Within DFT (r2SCAN), NaSr3Y(PO4)3F [P-3] is found to have an elastic constant C11 of 141 GPa, an elastic constant C12 of 53.9 GPa, an elastic constant C13 of 45.3 GPa, an elastic constant C33 of 167 GPa, an elastic constant C44 of 33.0 GPa and an elastic constant C14 of 5.0 GPa.